Calculated properties

formula & space group & theory & magnetic moment per formula unit [μB] \\
\hline
IrSbSe₂S & No. 62 & r2SCAN+rVV10 & 0.00 \\